Calculated properties

The (11-20) surface of Mg2SeTe (space group R-3m) (10.0 Å film) was studied in DFT (r2SCAN), where its surface electron affinity (EA) equals 3.92 eV.

a Ga2AsBi(110) slab (space group #122) (14.9 Å thick layer) was studied in hybrid DFT (HSE06), where its surface electron affinity (EA) equals 3.90 eV.

Within hybrid DFT (HSE06), an Y3Si2O8Cl(110) slab (space group #62) (terminated by 2 O (out of O3Cl) over OCl (out of O3Cl) and O, from the bulk band edges) is found to have a surface electron affinity (EA) of 2.20 eV.

A 2D slab of lead(II) oxide (space group #186) (2-layer) was studied in vdW-DF-cx (remark: doubtful), where its surface electron affinity (EA) equals 2.32 eV.